Simulation summary

Formula  Symmetry  Functional  Result
HfNbIn  I4mm  PBEsol  cell volume 119.5 Å³; number of formula units Z 2; volume per atom 19.91 Å³
Nb2GaAl3  R-3m  BEEF-vdW  volume of the conventional unit cell (hexagonal axes, 18 atoms) 285.2 Å³; volume per atom 15.84 Å³
Ca-Mg-Ga compound CaMg2Ga4  I4/mmm  r2SCAN+SOC  cell volume (Z = 2) 279.4 Å³
Sr4Bi2O  I4mm  r²SCAN  unit cell volume 445.1 Å³; number of atoms in the cell 14; volume per atom 31.79 Å³